First-principles data

We ran r2SCAN with HSE06 band edges on a native O interstitial in Mg₂ZnO₃ in Cmc2₁ (in the growth limit that most favours this defect) (remark: further charges may be stable) and found that its energy of defect formation with the Fermi level at the gap centre is 2.53 eV.